We ran r²SCAN+rVV10 on CInZr₂ MAX phase and found that its conventional cell volume (8 atoms) is 145.9 Å³ and its volume per atom is 18.24 Å³. We ran PBE+D3(BJ) on Se₂SnZn (R3m) and found that its conventional cell volume (hexagonal axes, 12 atoms) is 322.0 Å³ and its volume per atom is 26.83 Å³. We ran rVV10 on S₂SeSn₂Te (P3m1) and found that its conventional cell volume is 160.5 Å³ and its number of formula units Z is 1. When Al₆Cu₃Rh (Pnnm) is calculated with r2SCAN, the conventional cell volume (20 atoms) is 293.4 Å³. When CsS₂Sb (P2₁/c) is calculated with r²SCAN+D4, the conventional cell volume (16 atoms) is 525.4 Å³. We ran r2SCAN on F₉Fr₃Hg₂Pb (P-3m1) and found that its conventional cell volume is 309.4 Å³ and its number of formula units Z is 1. When CoCu (R-3m) is calculated with MEAM (force field), the conventional cell volume (hexagonal axes, 6 atoms) is 69.65 Å³. We ran r2SCAN on CoBeAs (Pnma) and found that its conventional cell volume (Z = 4) is 137.2 Å³. When F₆Li₂Pd (P4₂/mnm) is calculated with r²SCAN+rVV10, the conventional cell volume is 188.1 Å³, the number of formula units Z is 2 and the volume per atom is 10.45 Å³. We ran PBEsol on BaRa₂Se₆Sr₃ (Cm) (remark: doubtful: it relaxed to a cell whose proportions differ from the given one's by over 8%) and found that its conventional cell volume is 801.5 Å³ and its number of atoms in the cell is 24. We ran PET-OMAD-S (machine-learned potential) on B2 indium monotelluride and found that its conventional cell volume (Z = 1) is 54.29 Å³ and its volume per atom is 27.14 Å³. We ran SOGGA on Au₄Cd₃Sc₂ (P-3m1) and found that its conventional cell volume (9 atoms) is 165.9 Å³.